DFT results

Formula	Symmetry	Theory	Result
hexagonal La2O2S	P-3m1	LAK	cell volume 102.2 Å³; number of atoms in the cell 5
Sb$_4$Se$_3$Te$_3$	P2/m, no. 10	PET-OMAD-S+D3(BJ) (machine-learned potential)	cell volume 271.9 Å³; number of formula units Z 1
Fe$_2$MnLi$_3$F$_{12}$	Imm2, no. 44	r2SCAN+U	cell volume (Z = 4) 779.8 Å³
Ga$_2$Rh$_3$Nb	P4/mmm, no. 123	hybrid DFT (HSE06)	cell volume 84.53 Å³; number of formula units Z 1
CaCo2Sn2	C2/m	DFT (r2SCAN)	cell volume (Z = 4) 410.0 Å³
GaRuMo$_6$	Pm$\bar{3}$, no. 200	DFT (r2SCAN)	cell volume 121.5 Å³; number of atoms in the cell 8
C	Fmmm	r2SCAN+rVV10	cell volume (8 atoms) 70.32 Å³
BiN$_2$F$_5$	Immm, no. 71	PET-OMat-S+D3(BJ) (machine-learned potential)	cell volume (16 atoms) 299.4 Å³
Hg$_5$SSe$_4$	I4/mmm, no. 139	DFT (PBEsol)	cell volume 445.7 Å³; number of formula units Z 2
ZnAg$_2$SiSSe$_3$	P1, no. 1	DFT (PBEsol)	cell volume 179.3 Å³; number of atoms in the cell 8; volume per atom 22.41 Å³
InCoLa$_2$	P4/mmm, no. 123	DFT (r2SCAN)	cell volume 108.3 Å³; number of formula units Z 1
PbCd2Cl6	P-31m	DFT (r2SCAN)	cell volume 247.1 Å³; number of atoms in the cell 9
Pb$_3$Sn$_2$Si$_3$	Amm2, no. 38	rVV10	cell volume (16 atoms) 519.3 Å³
HfO$_3$	Cmcm, no. 63	rev-vdW-DF2	cell volume 187.8 Å³; number of formula units Z 4
Ru$_5$NbSi$_4$	P4/mmm, no. 123	BEEF-vdW	cell volume (10 atoms) 133.2 Å³
Mo$_5$As$_4$	I4/m, no. 87	DFT (r2SCAN)	cell volume 304.9 Å³; number of formula units Z 2; volume per atom 16.94 Å³